Calculated properties

When Ti2FeAs (P21/m) is calculated with r2SCAN, the B_0 is 130 GPa.

We ran r2SCAN on Ti₂VPd₉ (P4/mmm, #123) and found that its largest on-site spin moment (sphere-integrated) is 1.83 Bohr magnetons.

We ran r2SCAN on Pt₂AsO₆ (P4₂/mnm, #136) and found that its theoretical VBM–CBM gap is 0.00 eV.

When CdTa2O6 (C2/m) is calculated with r2SCAN (remark: doubtful), the electron band mass is 1.51 m0.

We ran r2SCAN on Y₃LuCo₄ (Cm, #8) (at 5 GPa) and found that its minimum optical phonon frequency ω_min at the Γ point (imaginary modes negative) is 88.44 cm-1.

When ZrGeSb (P4/nmm, #129) (+1% uniaxial strain along [001]) is calculated with PBEsol, the minimum optical phonon frequency ω_min at the Γ point (imaginary modes negative) is 99.88 cm-1.

When Ca₂IBr₃ (P3̄m1, #164) is calculated with r2SCAN + SOC, the energy separation of the spin-split valence bands is 0.00 meV, the valence-band spin-splitting constant is 0.00 eV Å, the magnitude of the conduction-band spin splitting is 0.00 meV and the linear spin-splitting coefficient of the conduction band is 0.00 eV Å.

We ran r2SCAN+rVV10 on Mg₃MnTe₄ (Pmn2₁, #31) and found that its B_0 is 40 GPa.